Task: estimate the r2SCAN result for the (011) NaTaNb2N4 surface [No. 51].
Answer: surface energy 1.93 J/m2

Q: What does r2SCAN give for the (110) RbK2H2F surface [No. 139] (5.6 Å thick film)?
A: The surface energy is 0.17 J/m2.

Q: What does r2SCAN give for the (101) Li3Ba2MgSb4 surface [No. 115]?
A: The surface energy is 0.60 J/m2.

Task: estimate the r2SCAN result for the (001) KCdP3 surface [No. 19].
Answer: surface energy 0.38 J/m2